First-principles data

Task: estimate the DFT-r2SCAN result for Mg3HfPd4 [P4/mmm, tetragonal].
Answer: E_hull 17 meV atom⁻¹, E_coh 4.19 eV/atom, DOS at the Fermi level 0.47 per eV per atom, γ_bare 8.80 mJ/(mol K²), mass density 8.50 g/cm³ and SOC-corrected formation energy -0.701 eV/atom

Task: estimate the r2SCAN+U result for Cu2V3W(PO4)6 [P1, triclinic].
Answer: E_hull 31 meV atom⁻¹, DOS at the Fermi level 0.29 per eV per atom, γ_bare 24.8 mJ/(mol K²), mass density 3.81 g/cm³ and D(E_F) with spin-orbit interaction 0.29 per eV per atom

Task: estimate the DFT-r2SCAN result for Hf2FeSi2 [C2/m].
Answer: E_hull 8 meV atom⁻¹, E_coh 6.09 eV/atom, DOS at the Fermi level 0.45 per eV per atom, γ_bare 5.25 mJ/(mol K²), mass density 9.95 g/cm³ and SOC-corrected formation energy -0.747 eV/atom

Task: estimate the DFT-r2SCAN result for Ir2CuSn [Fm-3m].
Answer: E_hull 97 meV atom⁻¹, E_coh 5.38 eV/atom, DOS at the Fermi level 0.31 per eV per atom, γ_bare 2.96 mJ/(mol K²), mass density 15.84 g/cm³ and SOC-corrected formation energy -0.003 eV/atom

Q: What does DFT-r2SCAN give for FeNi12Rh5 [Cmmm, orthorhombic]?
A: The E_hull is 24 meV atom⁻¹, the E_coh is 4.88 eV/atom, the DOS at the Fermi level is 0.88 per eV per atom, the γ_bare is 37.3 mJ/(mol K²) and the mass density is 10.05 g/cm³.

Q: What does DFT-r2SCAN give for LaFe5As3 [Cmcm, orthorhombic]?
A: The E_hull is 60 meV atom⁻¹, the E_coh is 4.39 eV/atom, the DOS at the Fermi level is 0.45 per eV per atom, the γ_bare is 9.63 mJ/(mol K²) and the mass density is 7.37 g/cm³.

Q: What does DFT-r2SCAN give for HfAu5 [Cmmm, orthorhombic]?
A: The E_hull is 92 meV atom⁻¹, the E_coh is 4.18 eV/atom, the DOS at the Fermi level is 0.41 per eV per atom, the γ_bare is 5.76 mJ/(mol K²), the mass density is 17.84 g/cm³ and the SOC-corrected formation energy is -0.285 eV/atom.

Task: estimate the DFT-r2SCAN result for ZrTaCu [P4/nmm].
Answer: E_hull 65 meV atom⁻¹, E_coh 5.89 eV/atom, DOS at the Fermi level 0.86 per eV per atom, γ_bare 6.12 mJ/(mol K²), mass density 10.62 g/cm³ and SOC-corrected formation energy -0.047 eV/atom

Task: estimate the DFT-r2SCAN result for TmRh3B2 [P6/mmm, hexagonal].
Answer: E_hull 3 meV atom⁻¹, DOS at the Fermi level 0.35 per eV per atom, γ_bare 4.92 mJ/(mol K²) and mass density 10.72 g/cm³

Q: What does DFT-r2SCAN give for Ni2Sn5 [C2/c, monoclinic]?
A: The E_hull is 138 meV atom⁻¹, the E_coh is 3.64 eV/atom, the DOS at the Fermi level is 0.39 per eV per atom, the γ_bare is 6.51 mJ/(mol K²), the mass density is 8.16 g/cm³ and the SOC-corrected formation energy is 0.022 eV/atom.

Q: What does DFT-r2SCAN give for Au3As [Pmmn]?
A: The E_hull is 166 meV atom⁻¹, the E_coh is 3.14 eV/atom, the DOS at the Fermi level is 0.23 per eV per atom, the γ_bare is 2.16 mJ/(mol K²), the mass density is 14.11 g/cm³ and the SOC-corrected formation energy is 0.150 eV/atom.

Task: estimate the DFT-r2SCAN result for Fe2Pd4Au3 [C2/m, monoclinic].
Answer: E_hull 68 meV atom⁻¹, E_coh 4.08 eV/atom, DOS at the Fermi level 0.65 per eV per atom, γ_bare 13.77 mJ/(mol K²), mass density 13.6 g/cm³ and SOC-corrected formation energy -0.084 eV/atom

Task: estimate the DFT-r2SCAN result for Hf3AuGa3 [C2/m, monoclinic].
Answer: E_hull 36 meV atom⁻¹, E_coh 4.99 eV/atom, DOS at the Fermi level 0.60 per eV per atom, γ_bare 9.87 mJ/(mol K²), mass density 12.21 g/cm³ and SOC-corrected formation energy -0.569 eV/atom

Q: What does DFT-r2SCAN give for Sr6Mg3Zn [P21/m, monoclinic]?
A: The E_hull is 56 meV atom⁻¹, the E_coh is 1.77 eV/atom, the DOS at the Fermi level is 0.91 per eV per atom, the γ_bare is 21.4 mJ/(mol K²) and the mass density is 2.84 g/cm³.

Q: What does DFT-r2SCAN give for HfRh5Zn2 [I4/mmm, tetragonal]?
A: The E_hull is 18 meV atom⁻¹, the E_coh is 5.15 eV/atom, the DOS at the Fermi level is 0.45 per eV per atom, the γ_bare is 8.56 mJ/(mol K²), the mass density is 12.04 g/cm³ and the SOC-corrected formation energy is -0.589 eV/atom.

Q: What does r2SCAN+rVV10 give for YGeTe4 [Cmc21, orthorhombic]?
A: The E_hull is 79 meV atom⁻¹, the E_coh is 3.73 eV/atom, the DOS at the Fermi level is 0.32 per eV per atom, the γ_bare is 4.50 mJ/(mol K²), the mass density is 5.86 g/cm³ and the SOC-corrected formation energy is -0.666 eV/atom.

Q: What does DFT-r2SCAN give for Ba3Zn3Ga [C2/m]?
A: The E_hull is 44 meV atom⁻¹, the E_coh is 2.16 eV/atom, the DOS at the Fermi level is 0.66 per eV per atom, the γ_bare is 10.92 mJ/(mol K²) and the mass density is 5.06 g/cm³.

Task: estimate the DFT-r2SCAN result for Ti4AgZn5 [P4/mmm].
Answer: E_hull 25 meV atom⁻¹, E_coh 3.12 eV/atom, DOS at the Fermi level 0.43 per eV per atom, γ_bare 10.0 mJ/(mol K²) and mass density 6.75 g/cm³

Q: What does DFT-r2SCAN give for CaRuZn3 [Cmcm, orthorhombic]?
A: The E_hull is 69 meV atom⁻¹, the E_coh is 2.73 eV/atom, the DOS at the Fermi level is 0.44 per eV per atom, the γ_bare is 5.25 mJ/(mol K²) and the mass density is 6.34 g/cm³.

Task: estimate the DFT-r2SCAN result for LaHfRh2 [P4/mmm, tetragonal].
Answer: E_hull 92 meV atom⁻¹, E_coh 6.08 eV/atom, DOS at the Fermi level 0.81 per eV per atom, γ_bare 7.64 mJ/(mol K²), mass density 10.96 g/cm³ and SOC-corrected formation energy -0.789 eV/atom

Q: What does r2SCAN+U give for Mg2Fe3O8 [C2/m]?
A: The E_hull is 155 meV atom⁻¹, the DOS at the Fermi level is 0.17 per eV per atom, the γ_bare is 5.2 mJ/(mol K²) and the mass density is 4.20 g/cm³.

Q: What does DFT-r2SCAN give for Ni7Ge [P-6m2]?
A: The E_hull is 53 meV atom⁻¹, the E_coh is 4.63 eV/atom, the DOS at the Fermi level is 1.32 per eV per atom, the γ_bare is 24.80 mJ/(mol K²) and the mass density is 9.28 g/cm³.

Q: What does DFT-r2SCAN give for CuFe2Se4 [Fd-3m, cubic]?
A: The E_hull is 70 meV atom⁻¹, the E_coh is 3.62 eV/atom, the DOS at the Fermi level is 0.69 per eV per atom, the γ_bare is 11.41 mJ/(mol K²) and the mass density is 5.95 g/cm³.

Task: estimate the r2SCAN+U+rVV10 result for Rb3TlMn2Br9 [P-3m1, trigonal].
Answer: E_hull 52 meV atom⁻¹, DOS at the Fermi level 0.15 per eV per atom, γ_bare 5.2 mJ/(mol K²), mass density 4.39 g/cm³ and SOC-corrected formation energy -1.415 eV/atom

Q: What does r2SCAN+rVV10 give for La5Zr2S12 [C2/m]?
A: The E_hull is 128 meV atom⁻¹, the E_coh is 5.87 eV/atom, the DOS at the Fermi level is 0.66 per eV per atom, the γ_bare is 29.8 mJ/(mol K²) and the mass density is 4.18 g/cm³.

Q: What does r2SCAN+rVV10 give for Ho3YIn4Te8 [R-3m, rhombohedral] (remark: 4f levels left out)?
A: The E_hull is 21 meV atom⁻¹, the DOS at the Fermi level is 0.018 per eV per atom, the γ_bare is 0.6 mJ/(mol K²), the mass density is 6.50 g/cm³ and the SOC-corrected formation energy is -1.117 eV/atom.

Task: estimate the DFT-r2SCAN result for SrLaZnGa [F-43m, cubic].
Answer: E_hull 75 meV atom⁻¹, E_coh 2.90 eV/atom, DOS at the Fermi level 0.45 per eV per atom, γ_bare 4.24 mJ/(mol K²) and mass density 5.40 g/cm³

Task: estimate the DFT-r2SCAN result for Ba4YPt3O12 [C2/m].
Answer: E_hull 7 meV atom⁻¹, E_coh 5.29 eV/atom, DOS at the Fermi level 0.40 per eV per atom, γ_bare 18.8 mJ/(mol K²), mass density 7.78 g/cm³ and SOC-corrected formation energy -2.137 eV/atom

Q: What does DFT-r2SCAN give for ScPd2Pt5 [I4/mmm, tetragonal]?
A: The E_hull is 0.0 meV atom⁻¹, the E_coh is 5.66 eV/atom, the DOS at the Fermi level is 1.01 per eV per atom, the γ_bare is 19.04 mJ/(mol K²), the mass density is 16.57 g/cm³ and the SOC-corrected formation energy is -0.563 eV/atom.

Task: estimate the DFT-r2SCAN result for Au4Sn [C2/m, monoclinic].
Answer: E_hull 57 meV atom⁻¹, E_coh 3.39 eV/atom, DOS at the Fermi level 0.28 per eV per atom, γ_bare 3.30 mJ/(mol K²), mass density 16.11 g/cm³ and SOC-corrected formation energy 0.012 eV/atom

Q: What does DFT-r2SCAN give for Ti6MoFe5 [Immm, orthorhombic]?
A: The E_hull is 52 meV atom⁻¹, the E_coh is 4.91 eV/atom, the DOS at the Fermi level is 0.56 per eV per atom, the γ_bare is 15.8 mJ/(mol K²) and the mass density is 6.71 g/cm³.

Q: What does DFT-r2SCAN give for GdVOSe2 [C2/m, monoclinic]?
A: The E_hull is 38 meV atom⁻¹, the E_coh is 5.45 eV/atom, the DOS at the Fermi level is 0.05 per eV per atom, the γ_bare is 0.55 mJ/(mol K²) and the mass density is 6.97 g/cm³.